Simulation summary

the Bethe-Salpeter equation for an X-ray absorption spectrum (on r2SCAN's bands) gives triclinic SiPF7 in P1, #1 a BSE absorption cross-section at the first P K-edge peak of 1.25 Mb.